With PBE0, we obtain for Al on Si's site next to N on O's site in Si2N2O in Cmc21 a binding energy (positive if they attract) (Al_Si(0) + N_O(0) → Al_Si–N_O(0)) of 0.41 eV, a binding energy (positive if they attract) (Al_Si(-1) + N_O(0) → Al_Si–N_O(-1)) of -0.29 eV and a binding energy (positive if they attract) (Al_Si(-1) + N_O(-1) → Al_Si–N_O(-2)) of -1.71 eV.
With r2SCAN, we obtain for CeYZn2As2O2 in P4mm a mean Bader charge (Ce) of 1.99 e, a mean Bader charge (Y) of 2.15 e, a mean Bader charge (Zn) of 0.51 e, a mean Bader charge (As) of -1.21 e and a mean Bader charge (O) of -1.38 e.
With r2SCAN, we obtain for ordered Ta0.8Nb0.2 in I4/m a states at Fermi level with spin-orbit coupling of 1.31 per eV per atom and a cohesive energy with spin-orbit coupling of 7.28 eV/atom.
With r2SCAN+U+rVV10, we obtain for caledonite Pb5Cu2(CO3)(SO4)3(OH)6 an electrons per atom (filled shells, Pb 6s) of 1.9, a band centre from the valence band top (filled shells, Pb 6s) of -5.23 eV, an electrons per atom (filled shells, Pb 6p) of 0.9, a band centre from the valence band top (filled shells, Pb 6p) of -3.62 eV, an electrons per atom (filled shells, Cu 3d) of 9.2 and a band centre from the valence band top (filled shells, Cu 3d) of -2.96 eV.